r2SCAN meta-GGA gives YMgSn (P-62m) a theoretical band gap with spin-orbit coupling of 0.00 eV.